crystal; space group; method; density of states at the Fermi level [per eV per atom]
La3Rh4As4; Immm; r²SCAN; 0.36
Ta2Rh3; Fdd2; r²SCAN; 0.67
NbMnPd14; P4/mmm; r²SCAN; 0.85
HfTi2Ru3; P4/mmm; r²SCAN; 0.22
NiPt3Zn; C2/m; r²SCAN; 0.69
Y2Zn4Al3; Cmce; r²SCAN; 0.47
Zr4RuRh3; I4/mmm; r²SCAN; 0.79
Zr4InSnN2; P-6m2; r²SCAN; 0.43
BaIrO3; P63/mmc; r²SCAN; 0.47
Ca3Zn4Si2; C2/m; r²SCAN; 0.30
La3PdGa3; C2/m; r²SCAN; 0.69
Ba12Pt5In; C2/m; r2SCAN+rVV10; 0.57